Mn3PS8 (R-3m), temp. 300 K by r2SCAN+rVV10 -> intragrain lattice thermal conductivity along a for a grain size of 100 nm 24 W m⁻¹ K⁻¹, intragrain lattice thermal conductivity along b for a grain size of 100 nm 24 W m⁻¹ K⁻¹, lattice thermal conductivity κL of an individual 100 nm crystallite along the c axis 1.3 W m⁻¹ K⁻¹
rhombohedral chromic iodide, temp. 600 K by r2SCAN+U+rVV10 -> intragrain lattice thermal conductivity along a for a grain size of 100 nm 1.3 W m⁻¹ K⁻¹, intragrain lattice thermal conductivity along b for a grain size of 100 nm 1.3 W m⁻¹ K⁻¹, lattice thermal conductivity κL of an individual 100 nm crystallite along the c axis 0.25 W m⁻¹ K⁻¹
Zn4MgSe5 (P3m1), temp. 300 K by r2SCAN -> intragrain lattice thermal conductivity along a for a grain size of 100 nm 7.3 W m⁻¹ K⁻¹, intragrain lattice thermal conductivity along b for a grain size of 100 nm 7.3 W m⁻¹ K⁻¹, lattice thermal conductivity κL of an individual 100 nm crystallite along the c axis 3.8 W m⁻¹ K⁻¹
CsCa(CO3)F (P-62m), at 300 K by r2SCAN -> intragrain lattice thermal conductivity along a for a grain size of 100 nm 1.2 W m⁻¹ K⁻¹, intragrain lattice thermal conductivity along b for a grain size of 100 nm 1.2 W m⁻¹ K⁻¹
La2Si2O7 (P1), at 600 K by r2SCAN -> intragrain lattice thermal conductivity along a for a grain size of 100 nm 1.3 W m⁻¹ K⁻¹, intragrain lattice thermal conductivity along b for a grain size of 100 nm 1.2 W m⁻¹ K⁻¹, lattice thermal conductivity κL of an individual 100 nm crystallite along the c axis 1.0 W m⁻¹ K⁻¹
molybdic oxide (R3c), temp. 300 K by r2SCAN -> intragrain lattice thermal conductivity along a for a grain size of 100 nm 4.7 W m⁻¹ K⁻¹, intragrain lattice thermal conductivity along b for a grain size of 100 nm 4.7 W m⁻¹ K⁻¹, lattice thermal conductivity κL of an individual 100 nm crystallite along the c axis 4.5 W m⁻¹ K⁻¹
SnY2Se4 (C2/m), temp. 300 K by r2SCAN+rVV10 -> intragrain lattice thermal conductivity along a for a grain size of 100 nm 0.73 W m⁻¹ K⁻¹, intragrain lattice thermal conductivity along b for a grain size of 100 nm 1.2 W m⁻¹ K⁻¹, lattice thermal conductivity κL of an individual 100 nm crystallite along the c axis 0.76 W m⁻¹ K⁻¹
Zn2HfO4 (C2/m), at 300 K by r2SCAN -> intragrain lattice thermal conductivity along a for a grain size of 100 nm 4.8 W m⁻¹ K⁻¹, intragrain lattice thermal conductivity along b for a grain size of 100 nm 9.9 W m⁻¹ K⁻¹, lattice thermal conductivity κL of an individual 100 nm crystallite along the c axis 6.0 W m⁻¹ K⁻¹